First-principles data

r2SCAN with independent particles and HSE06's gap predicts that orthorhombic GaInRb₂H₄ (Pmma) (gap: HSE06, wavelength: 589, thickness: 500) has a limiting solar efficiency of a film 500 nm thick of 23.5 % and an electronic permittivity by independent particles of 5.42.